DFT results

GGA-PBE run on Mg6Mn16Ge6Si [Fm-3m, No. 225] finished: unit-cell volume = 1692 Å³, number of formula units Z = 4, volume per atom = 14.59 Å³
r²SCAN run on Ti12In2GaSn [P-6m2, No. 187] finished: volume of the unit cell = 279.9 Å³, number of atoms in the cell = 16
HSE run on Cu3AsS4 [P-43m, No. 215] finished: cell volume (Z = 1) = 147.4 Å³
r²SCAN run on beta-MoGe2 [I4/mmm] finished: cell volume (Z = 2) = 90.24 Å³
r²SCAN run on B2 PdIn finished: volume of the conventional unit cell (Z = 1) = 35.08 Å³, volume per atom = 17.54 Å³
r²SCAN run on K2TiN2 [Ibam, No. 72] finished: volume of the conventional unit cell (Z = 4) = 368.4 Å³
r²SCAN run on Rb2NbCl6 [Fm-3m, No. 225] finished: volume of the conventional unit cell = 1021 Å³, number of atoms in the cell = 36
r²SCAN run on SnS [I4/m, No. 87] finished: volume of the unit cell (Z = 8) = 487.7 Å³
PET-OMat-S (machine-learned potential) run on RuNi5Cu2Al8 [Cmmm] finished: conventional cell volume (Z = 2) = 400.1 Å³, volume per atom = 12.50 Å³
r²SCAN run on Ca2Y6SbSe7 [Fm-3m, No. 225] finished: cell volume V = 1606 Å³, number of formula units Z = 4, volume per atom = 25.09 Å³
GGA-PBE run on zincblende GaN finished: volume of the unit cell = 94.14 Å³, number of atoms in the cell = 8
r²SCAN+U run on SrMg2NiF8 [Cmmm] finished: unit-cell volume (Z = 2) = 307.7 Å³, volume per atom = 12.82 Å³